DFT results

According to r²SCAN, Zr2SmN3 in P-3m1, trigonal has a unit-cell volume (6 atoms) of 78.96 Å³.
According to r²SCAN, ordered In0.5Ga0.5F2 in Cmcm, orthorhombic has a unit cell volume (24 atoms) of 378.5 Å³.
According to PBEsol, Zr4PN3 in Pm-3m has a volume of the conventional unit cell of 107.6 Å³, a number of formula units Z of 1 and a volume per atom of 13.45 Å³.
According to SCAN+rVV10, WZr3Se4Te4 in P3m1 has a unit cell volume of 319.7 Å³ and a number of atoms in the cell of 12.